Calculated properties

huntite-type gadolinium iron borate was studied in PBE, where its conventional cell volume (hexagonal axes) equals 619.2 Å³ and its number of atoms in the cell equals 60.
AuNbS2 in P-6m2 was studied in r²SCAN, where its conventional cell volume (Z = 1) equals 75.16 Å³.
Within PBE, MoO6W in P4mm is found to have a conventional cell volume of 116.0 Å³, a number of atoms in the cell of 8 and a volume per atom of 14.49 Å³.
Within r²SCAN, NiAuSn2 in P21/m is found to have a conventional cell volume of 152.6 Å³, a number of atoms in the cell of 8 and a volume per atom of 19.07 Å³.